orthorhombic CaGeN2 (Pca2_1) by r²SCAN, for one domain at 0 K → size of the longitudinal piezoelectric coefficient d along c 1.5 pC/N